- tetragonal CaV2Ir2 (I4/mmm, No. 139): r2SCAN ΔE_hull 42 meV per atom, cohesive energy Ec 5.64 eV per atom, DOS(EF) 0.57 per eV per atom, band value of the electronic specific heat coefficient 6.75 mJ/(mol K²), mass per unit volume 9.61 g/cc, SOC-corrected formation energy -0.507 eV per atom